Calculated properties

Q: What does r2SCAN + SOC give for monoclinic Rh2Li2GeO6 [C2/m, No. 12]?
A: The valence spin splitting is 0.00 meV, the valence spin splitting coefficient α is 0.00 eV Å, the conduction spin splitting is 0.00 meV and the conduction spin splitting coefficient α is 0.00 eV Å.

Task: estimate the r2SCAN + SOC result for hexagonal PtS2 [P6_3mc, No. 186].
Answer: valence spin splitting 27 meV and conduction spin splitting 1 meV

Q: What does r2SCAN + SOC give for monoclinic LiKSiP2 [C2/m, No. 12]?
A: The valence spin splitting is 0.00 meV, the valence spin splitting coefficient α is 0.00 eV Å, the conduction spin splitting is 0.00 meV and the conduction spin splitting coefficient α is 0.00 eV Å.

Q: What does r2SCAN + SOC give for InSb3S6 [P21/m]?
A: The valence spin splitting is 0.00 meV, the valence spin splitting coefficient α is 0.00 eV Å, the conduction spin splitting is 0.00 meV and the conduction spin splitting coefficient α is 0.00 eV Å.

Q: What does r2SCAN + SOC give for rhombohedral Sr2GeI6 [R-3m, No. 166]?
A: The valence spin splitting is 0.00 meV, the valence spin splitting coefficient α is 0.00 eV Å, the conduction spin splitting is 0.00 meV and the conduction spin splitting coefficient α is 0.00 eV Å.

Task: estimate the r2SCAN + SOC result for LaMg2VN4 [Pmn21].
Answer: valence spin splitting 0.00 meV and conduction spin splitting 9 meV

Task: estimate the r2SCAN + SOC result for MnP4 [Cc].
Answer: valence spin splitting 3 meV, valence spin splitting coefficient α 0.06 eV Å and conduction spin splitting 4 meV

Q: What does r2SCAN + SOC give for triclinic C9H12Cl2N4 [P-1, No. 2]?
A: The valence spin splitting is 0.00 meV, the valence spin splitting coefficient α is 0.00 eV Å, the conduction spin splitting is 0.00 meV and the conduction spin splitting coefficient α is 0.00 eV Å.

Task: estimate the r2SCAN + SOC result for CdTh2N2Se2 [P42/nmc].
Answer: valence spin splitting 0.00 meV, valence spin splitting coefficient α 0.00 eV Å, conduction spin splitting 0.00 meV and conduction spin splitting coefficient α 0.00 eV Å

Q: What does r2SCAN + SOC give for rhombohedral Np3Tl2RbO12 [R-3m, No. 166]?
A: The valence spin splitting is 0.00 meV, the valence spin splitting coefficient α is 0.00 eV Å, the conduction spin splitting is 0.00 meV and the conduction spin splitting coefficient α is 0.00 eV Å.

Task: estimate the r2SCAN + SOC result for hexagonal MgCsI3 [P6_3/mmc, No. 194].
Answer: valence spin splitting 0.00 meV, valence spin splitting coefficient α 0.00 eV Å, conduction spin splitting 0.00 meV and conduction spin splitting coefficient α 0.00 eV Å

Q: What does r2SCAN + SOC give for tetragonal TaNa2FrSe4 [I-42m, No. 121]?
A: The valence spin splitting is 7 meV, the conduction spin splitting is 2 meV and the conduction spin splitting coefficient α is 0.06 eV Å.

Task: estimate the r2SCAN + SOC result for K6H4S [Cmcm].
Answer: valence spin splitting 0.00 meV, valence spin splitting coefficient α 0.00 eV Å, conduction spin splitting 0.00 meV and conduction spin splitting coefficient α 0.00 eV Å

Q: What does r2SCAN + SOC give for trigonal Na3AlB2O6 [P-3m1, No. 164]?
A: The valence spin splitting is 0.00 meV, the valence spin splitting coefficient α is 0.00 eV Å, the conduction spin splitting is 0.00 meV and the conduction spin splitting coefficient α is 0.00 eV Å.

Task: estimate the r2SCAN + SOC result for rhombohedral Y3K3TeS8 [R-3m, No. 166].
Answer: valence spin splitting 0.00 meV, valence spin splitting coefficient α 0.00 eV Å, conduction spin splitting 0.00 meV and conduction spin splitting coefficient α 0.00 eV Å

Q: What does r2SCAN + SOC give for monoclinic Bi3Te4O10Cl5 [C2/m, No. 12]?
A: The valence spin splitting is 0.00 meV, the valence spin splitting coefficient α is 0.00 eV Å, the conduction spin splitting is 0.00 meV and the conduction spin splitting coefficient α is 0.00 eV Å.

Task: estimate the r2SCAN + SOC result for WO3 [P212121].
Answer: valence spin splitting 1 meV, conduction spin splitting 130 meV and conduction spin splitting coefficient α 0.47 eV Å

Task: estimate the r2SCAN + SOC result for orthorhombic ordered Rb0.75Na0.25Pb [Cmcm, No. 63].
Answer: valence spin splitting 0.00 meV, valence spin splitting coefficient α 0.00 eV Å, conduction spin splitting 0.00 meV and conduction spin splitting coefficient α 0.00 eV Å

Task: estimate the r2SCAN + SOC result for monoclinic Ba3NBr3 [C2/m, No. 12].
Answer: valence spin splitting 0.00 meV, valence spin splitting coefficient α 0.00 eV Å, conduction spin splitting 0.00 meV and conduction spin splitting coefficient α 0.00 eV Å

Task: estimate the r2SCAN + SOC result for monoclinic MgSr2TeO6 [C2/m, No. 12].
Answer: valence spin splitting 0.00 meV, valence spin splitting coefficient α 0.00 eV Å, conduction spin splitting 0.00 meV and conduction spin splitting coefficient α 0.00 eV Å

Q: What does r2SCAN + SOC give for trigonal RbCs2Sb2Br9 [P-3m1, No. 164]?
A: The valence spin splitting is 0.00 meV, the valence spin splitting coefficient α is 0.00 eV Å, the conduction spin splitting is 0.00 meV and the conduction spin splitting coefficient α is 0.00 eV Å.

Q: What does r2SCAN + SOC give for tetragonal InFrH4 [I4_1/amd, No. 141]?
A: The valence spin splitting is 0.00 meV, the valence spin splitting coefficient α is 0.00 eV Å, the conduction spin splitting is 0.00 meV and the conduction spin splitting coefficient α is 0.00 eV Å.

Q: What does r2SCAN + SOC give for BaGa2O4 [C2]?
A: The valence spin splitting is 23 meV, the valence spin splitting coefficient α is 0.17 eV Å and the conduction spin splitting is 0.00 meV.

Q: What does r2SCAN + SOC give for C3H7N5O6 [P-1]?
A: The valence spin splitting is 0.00 meV, the valence spin splitting coefficient α is 0.00 eV Å, the conduction spin splitting is 0.00 meV and the conduction spin splitting coefficient α is 0.00 eV Å.